r²SCAN+rVV10 with HSE06 band edges predicts that Sb(0001) on top of CaCO3(10−14) (calcite structure) has a barrier height ΦBn of 3.85 eV.

r²SCAN with HSE06 band edges gives Dy on BeTe(001) (remark: this method failed a lab check: a barrier's change between two contacts on one III–V crystal; this method failed a lab check: a barrier's change between two nitrides or other such compounds on Si or Ge; 4f levels left out) a barrier height ΦBn of 0.85 eV and a barrier height ΦBp of 1.55 eV.

r²SCAN+rVV10 with HSE06 band edges gives P-6m2 TaN(10-10) on C2/m Ga2O3(100) (remark: this method failed a lab check: a barrier's change between two metals on one substrate) a barrier height ΦBn of 0.71 eV and a barrier height ΦBp of 3.46 eV.

r²SCAN with hybrid band edges gives a-B0.6Al0.4O1.5/SiGe (remark: a learned potential made the glass; this method failed its lab check) a conduction band discontinuity ΔEc (positive if higher in B0.6Al0.4O1.5) of 3.58 eV and a valence band discontinuity ΔEv (positive if higher in SiGe) of 4.359 eV.

r²SCAN with HSE06 band edges gives diamond(001) contacted by Mo (remark: this method failed its lab check) a barrier height ΦBn of 3.96 eV and a barrier height ΦBp of 1.34 eV.

r²SCAN with HSE06 band edges predicts that ZnO(0001) contacted by BePd (remark: this method failed its lab check) has a barrier height ΦBn of -0.77 eV and a barrier height ΦBp of 3.27 eV.

HSE gives TiN(001)/InP(001) heterojunction with Zn replacing In at the interface (1.43×10¹⁴ cm⁻²) (remark: a nearly equal site gives another shift; the Fermi level reaches a band edge; an idealized interface; the same calculation in r2SCAN failed its lab check on Si and Ge) an n-type Schottky barrier ΦBn of 0.75 eV and a φB,p of 0.60 eV.

r²SCAN with HSE06 band edges gives AlN(10-10) contacted by NbC (remark: this method failed its lab check) a barrier height ΦBn of 2.62 eV and a barrier height ΦBp of 2.99 eV.